{"formula": "Fe2Ni", "sg": "I4/mmm, No. 139", "xc": "GGA-PBE", "net moment [μB/formula unit]": 5.67}
{"formula": "PtSbSe", "sg": "P213, No. 198", "xc": "r²SCAN", "net moment [μB/formula unit]": 0.00}
{"formula": "Pt6CuSn", "sg": "Fm-3m", "xc": "r²SCAN", "net moment [μB/formula unit]": 0.00}
{"formula": "Li2Er8H8S9", "sg": "P63/mmc, No. 194", "xc": "r²SCAN", "remark": "4f moments left out", "net moment [μB/formula unit]": 0.00}
{"formula": "cryolite-type Na3InF6", "xc": "GGA-PBE", "net moment [μB/formula unit]": 0.00}
{"formula": "Ba4Cr2WMoO12", "sg": "R-3m, No. 166", "xc": "r2SCAN+U", "net moment [μB/formula unit]": 0.00}
{"formula": "MgGe2As2S2", "sg": "R-3m, No. 166", "xc": "r2SCAN+rVV10", "net moment [μB/formula unit]": 0.00}
{"formula": "GeSbTe3", "sg": "R3m", "xc": "optB86b-vdW", "net moment [μB/formula unit]": 0.00}
{"formula": "Nb3Cl7", "sg": "Cm, No. 8", "xc": "r2SCAN+rVV10", "net moment [μB/formula unit]": 0.00}
{"formula": "Nb2As3", "sg": "C2/m, No. 12", "xc": "r²SCAN", "net moment [μB/formula unit]": 0.00}
{"formula": "LaY2Ga4", "sg": "Immm, No. 71", "xc": "r²SCAN", "net moment [μB/formula unit]": 0.00}
{"formula": "YFe2Ga2B", "sg": "P4/mmm, No. 123", "xc": "r²SCAN", "net moment [μB/formula unit]": 0.00}
{"formula": "FePd3Pt4", "sg": "I4/mmm, No. 139", "xc": "r²SCAN", "net moment [μB/formula unit]": 6.22}
{"formula": "Co5AlIn2", "sg": "I4/mmm, No. 139", "xc": "r²SCAN", "remark": "another spin order may be lower", "net moment [μB/formula unit]": 6.09}
{"formula": "Mg8PdCd7Si16P32", "sg": "P-4, No. 81", "xc": "r2SCANh", "net moment [μB/formula unit]": 0.00}
{"formula": "RhOF", "sg": "Pmmn, No. 59", "xc": "r2SCAN+rVV10", "net moment [μB/formula unit]": 0.00}
{"formula": "ErSCl", "sg": "Pmmn", "xc": "HSE06+D3(BJ)", "remark": "other calculations of this phase find no net moment", "net moment [μB/formula unit]": 3.0}
{"formula": "MoFe2B4", "sg": "Immm, No. 71", "xc": "GGA-PBEsol", "remark": "other calculations of this phase find no net moment", "net moment [μB/formula unit]": 1.36}
{"formula": "GaSi2", "sg": "R-3m", "xc": "r²SCAN", "net moment [μB/formula unit]": 0.00}
{"formula": "KScCrBr6", "sg": "C2/c, No. 15", "xc": "r2SCAN+U+rVV10", "net moment [μB/formula unit]": 4.00}
{"formula": "Pt4Fe4Ga", "sg": "I4/mmm, No. 139", "xc": "r²SCAN", "remark": "another spin order may be lower", "net moment [μB/formula unit]": 12.97}
{"formula": "Mn2Ga6P", "sg": "R-3m, No. 166", "xc": "r²SCAN", "net moment [μB/formula unit]": 0.00}
{"formula": "MnCPH6Cl3", "sg": "P1", "xc": "r2SCAN+rVV10", "net moment [μB/formula unit]": 0.00}
{"formula": "CsRbRuCl4Br2", "sg": "I-4m2, No. 119", "xc": "r²SCAN", "remark": "another spin order may be lower", "net moment [μB/formula unit]": 2.00}